First-principles data

Compound & Space group & Method & Unit cell volume [Å³] & Number of formula units Z \\
\hline
PdRu8 & I4/mmm & HSE06 & 241.4 & 2 \\